Computed values

At the PBEsol level, B4N2PAs [P3m1] shows an electronic density of states near the Fermi level (within about 0.2 eV) of 0.087 states/eV per atom.
According to r²SCAN, Ag4SF3 [P2/c] has a mean atomic volume of 15 Å³ per atom.
At the r²SCAN+rVV10 level, C2H6MnO6P2 [P-1] shows a per-axis rms displacement of Mn atoms from equilibrium at 298 K of 0.095 angstrom, a per-axis rms displacement of H atoms from equilibrium at 298 K of 0.176 angstrom, a per-axis rms displacement of C atoms from equilibrium at 298 K of 0.112 angstrom, a per-axis rms displacement of P atoms from equilibrium at 298 K of 0.088 angstrom and a per-axis rms displacement of O atoms from equilibrium at 298 K of 0.117 angstrom.
According to r²SCAN, the (100) facet of MnSiO4 [I41md] has a γ_surf of 1.3 J/m2.
At the r²SCAN+rVV10 level, MgGaAlTeSe3 [P1] (T/K = 300) shows a phonon frequency at which cumulative κ_lat reaches 50% of the total of 38 cm⁻¹ and a phonon frequency at which cumulative κ_lat reaches 90% of the total of 84 cm⁻¹.
At the HSE06 level, C on Si's site next to Ga on Si's site in alpha-quartz SiO2 [P3221] shows a pair binding energy ((C_Si–Ga_Si)^× from C_Si^× + Ga_Si^×, energy cost of separating the pair) of 1.23 eV and a pair binding energy ((C_Si–Ga_Si)′ from C_Si^× + Ga_Si′, energy cost of separating the pair) of 0.51 eV.
At the r²SCAN+rVV10 level, Tl3SeBr [C2/m] shows a conduction-band effective mass along b of 0.37 m0, an effective electron mass at 3° to the c direction of 0.40 m0 and an electron effective mass m* along a direction tilted 3° from the reciprocal axis a* of 0.68 m0.
According to r²SCAN, AgAs2O6 [C2/m] has an incompressibility of 137 GPa.
At the r²SCAN+rVV10 level, KH2SeI [Pmma] shows a DOS-weighted average of E − E_VBM over occupied I 5p states of -0.58 eV.
According to r²SCAN, ZnAlBS4 [I-4] (T/K = 600) has a size of cubic forces relative to harmonic forces in per cent for classical thermal motion of 21, a percent of heat-carrying phonon scattering due to four-phonon processes of 10 and a tunnelling contribution as a percentage of thermal conductivity of 3.
According to r²SCAN+SOC, holes in Ga2TeSe4 [I4/m] has a Seebeck coefficient at 300 K and a carrier concentration of 1e+18 cm⁻³ of 571 uV/K, a Seebeck coefficient at 300 K and a carrier concentration of 1e+19 cm⁻³ of 374 uV/K, a Seebeck coefficient at 300 K and a carrier concentration of 1e+20 cm⁻³ of 187 uV/K and a Seebeck coefficient at 300 K and a carrier concentration of 1e+21 cm⁻³ of 73 uV/K.
According to r²SCAN, ScRh2PdB (scandium rhodium palladium boride) [P4/mmm] has an electric field gradient (EFG) Vzz at scandium nuclei of -0.75 ×10²¹ V/m², a η of the EFG at Sc of 0.00, an absolute value of the nuclear quadrupole coupling constant of scandium of 3.98 MHz, a highest ν_NQR(Sc) of 0.854 MHz, an electric field gradient (EFG) Vzz at rhodium nuclei of 4.55 ×10²¹ V/m² and a η of the EFG at Rh of 0.58.